Computed values

crystal; space group; system; functional; remark; result
tetragonal sodium copper carbide (NaCuC₂); No. 123; -; MGGAC; -; theoretical electronic band gap 1.11 eV
Th2Ni3ZnSi4; P-4m2; -; DFT-HSE06; -; theoretical electronic band gap 0.00 eV
Y5Al4; P21/c; -; DFT-r2SCAN; -; mean atomic volume 26.5 Å³ per atom
tetragonal calcium chromium oxide (CaCrO₄); No. 88; temperature: 600 K; DFT-r2SCAN; -; "frequency ω at which the normalized cumulative κL of 100 nm grains reaches 50% 99 cm-1; frequency ω at which the normalized cumulative κL of 100 nm grains reaches 90% 429 cm-1"
orthorhombic titanium germanide (Ti₂Ge₃); No. 64; -; DFT-r2SCAN; -; E_form -0.41 eV/atom
orthorhombic niobium molybdenum silicide (NbMo₂Si₆); No. 21; -; MS-B86bl; -; average DOS within approximately ±0.2 eV of the Fermi level 0.274 states/eV per atom
rhombohedral Ti₂MnCo₉ intermetallic; No. 160; -; r2SCAN with spin–orbit coupling; -; spin-only magnetisation 1.23 T
TaNb4Sb4; I4/m; -; DFT-r2SCAN; -; "magnitude of the Nb quadrupole coupling constant 33.9 MHz; highest nuclear quadrupole resonance frequency of niobium 5.65 MHz; electric field gradient Vzz at Sb -15.7 ×10²¹ V/m²; antimony electric field gradient (EFG) asymmetry parameter 0.26; magnitude of the Sb quadrupole coupling constant 206 MHz; highest nuclear quadrupole resonance frequency of antimony 60.9 MHz"
triclinic gadolinium molybdenum oxide (Gd₅Mo₂O₁₂); No. 1; -; r2SCAN+U; -; "Mo–O nearest-neighbor distance 1.87 Å; Gd–O nearest-neighbor distance 2.26 Å"
OsCl2F3; P-1; -; r2SCAN+rVV10; -; "osmium 5d occupation number per atom 5.4; mean energy of the filled osmium 5d states measured from the valence band edge -4.10 eV; chlorine 3p occupation number per atom 5.2; mean energy of the filled chlorine 3p states measured from the valence band edge -2.44 eV; fluorine 2p occupation number per atom 5.5; mean energy of the filled fluorine 2p states measured from the valence band edge -4.51 eV"
tetragonal HfCu₂Al₅ intermetallic; No. 139; -; DFT-r2SCAN; -; "color coordinate L* 81; CIELAB a* (+ red, − green) -3; b* (CIELAB color) 2; metric chroma C*ab 3"
monoclinic RhGeS₃; No. 11; -; r2SCAN+rVV10; -; ρλ along the worst axis 57.4 ×10⁻¹⁶ Ω m²
alpha-ThSi2-type LaGe2; I41/amd; +1% uniaxial strain along [001]; DFT-PBEsol; without LO-TO splitting; maximum zone-center phonon frequency (no LO-TO splitting) 219 cm-1
orthorhombic InSbS₃; No. 36; under uniaxial strain of +1.2% in the [010] direction; DFT (LDA); -; theoretical electronic band gap 0.53 eV
Ta2Ni3; P4/nmm; Hf substituting for Ta (10-fold site), 1 in 16; DFT-r2SCAN; -; "a-axis lattice constant 3.149 Å; unit-cell edge length c 13.62 Å; ⟨d⟩ from the doped site to its 10 NNs 2.640 Å; change in average atomic volume 0.516 %"
Co4GaGe3; R3; -; DFT-r2SCAN; -; "free-carrier plasma frequency 2.72 eV; RMS Fermi velocity 4.24 ×10⁵ m/s; resistivity–mean free path product (ρλ) 31.9 ×10⁻¹⁶ Ω m²; minimum plasma frequency 2.68 eV; maximum plasma frequency 2.81 eV; resistivity × MFP along the best axis 28.7 ×10⁻¹⁶ Ω m²"
tetragonal FeIr₂Cd₃ intermetallic; No. 123; -; BEEF-vdW; not the ground state; softest optical mode frequency at q = 0 (negative if unstable) 69.84 cm-1
tetragonal In₂CuPS₂; No. 119; (100)-oriented surface, In2CuPS2-terminated, with In2CuPS2 beneath; DFT-r2SCAN; -; surface energy σ 0.63 J m⁻²
rhombohedral rhodium platinum silicide (Rh₄PtSi₂); No. 166; -; DFT-PBEsol; -; "elastic tensor component C33 235.9 GPa; elastic tensor component C44 95.48 GPa; Poisson's ratio (Hill) 0.411; polycrystalline longitudinal elastic wave velocity vl 5.032 km/s; transverse sound velocity vt of the polycrystalline aggregate 1.957 km/s; Debye temperature ΘD from the average sound velocity 273.5 K"
trigonal Ba₂Au intermetallic; No. 164; -; r2SCAN+rVV10; -; "lattice strain on going from bulk to free-standing monolayer 0.9 %; layer-to-layer distance in the crystal 7.61 Å; distance of closest approach between atoms of different layers 4.90 Å"
Sr7CaPt2O12; R32; -; DFT-r2SCAN; -; "platinum 5d occupation number per atom 7.7; mean energy of the filled platinum 5d states measured from the valence band edge -3.71 eV; oxygen 2p occupation number per atom 5.2; mean energy of the filled oxygen 2p states measured from the valence band edge -2.43 eV"
CdZn3Se2Te2; Pm; -3.6% biaxial strain in the (010) plane; DFT-PBEsol; -; softest optical mode frequency at q = 0 (negative if unstable) 34.01 cm-1
monoclinic UTl₂Br₂Cl₄; No. 12; -; r2SCAN+U; -; local magnetic moment on U 1.86 μ_B
tetragonal Sr₂AuZn₄Al₃ intermetallic; No. 115; -; DFT-r2SCAN; -; E_form -0.33 eV/atom